DFT results

Ba3Hf2Se7 in I4/mmm, holes by r2SCAN+SOC (remark: The undoped crystal's own electrons and holes change the coefficient by 10 μV/K or more up to 10¹⁸ per cm³ at 600 K and up to 10¹⁹ at 900 K, and the second set's often at heavier doping and lower temperature too. Those values, of which some even have their sign reversed, hang on the gap, and on giving electrons and holes the same relaxation time. r2SCAN usually makes a gap too narrow. HSE06 gives these bands a gap of 0.94 eV) -> peak τ-scaled power factor σS²/τ at 300 K under the constraint abs(S) ≥ 100 μV K⁻¹ 4.8 ×10¹⁰ W/(m K² s)
RbK2TbV2O8 in P-3m1 by DFT (r2SCAN) -> strongest infrared line wavenumber 759 cm^-1, absolute infrared intensity of the most intense band 6467 km/mol, total infrared intensity 11051 km/mol, ωLO,max 996 cm^-1
CoGe in P6/mmm, hexagonal by DFT-PBEsol -> frequency of the lowest Γ-point optical mode (negative values denote imaginary frequencies) -132.2 cm^-1
Au5In2Ge2 in C2/m, monoclinic by DFT (r2SCAN) -> unscreened free-carrier plasma energy ħω_p 5.50 eV, lowest unscreened intraband plasma energy over electric-field directions 4.80 eV, lowest plasmon frequency 10.50 eV, −ε1/ε2 at 633 nm 0.75, solar absorptivity of the opaque material 27 %, visible transmittance T_vis at a film thickness of 10 nm 20 %